Simulation summary

Calculations on tetragonal Al3Mn4Cr in P4/mmm with DFT (r2SCAN) yield a mean Bader basin volume (Cr) of 12.6 Å³, a mean Bader basin volume (Mn) of 15.3 Å³ and a mean Bader basin volume (Al) of 12.1 Å³.

With DFT (r2SCAN), we obtain for rhombohedral ordered Sn0.125Si0.875 in R3 a volume of 19.7 Å³/atom.

Calculations on Pm-3m CsAu(110) on R-3 ZnTiO3(10-14) with r2SCAN+rVV10 yield a work of separation of 0.712 J/m², a shortest distance across of 2.53 Å and an interface dipole of -2.20 eV.

Calculations on CaAl2Te4 in R-3m with r2SCAN+rVV10 yield a barrier to sliding of 1.64 meV/Å² and a barrier to sliding, at the harder gap if there are two of 1.64 meV/Å².

With r2SCAN+U, we obtain for orthorhombic Al4Mn2Si5O18 in Cccm (at 300 K) a lattice thermal conductivity (a) of 4.2 W/(m K), a lattice thermal conductivity (b) of 4.7 W/(m K) and a lattice thermal conductivity (c) of 6.3 W/(m K).

With optB86b-vdW, we obtain for trigonal PbSrSO6 in P312 a computed band gap of 1.40 eV.

Calculations on orthorhombic AuMg2Ba in Cmcm with DFT (r2SCAN) yield a computed band gap with spin-orbit coupling of 0.00 eV.

With a dielectric-dependent hybrid + SOC, we obtain for the interface of β-(Al0.25Ga0.75)2O3 with β-Al1.25In0.25Ga0.5O3 grown on β-Ga2O3(010) (remark: this method failed a lab check: barrier for holes) a hole barrier from the first layer into the second of 0.200 eV.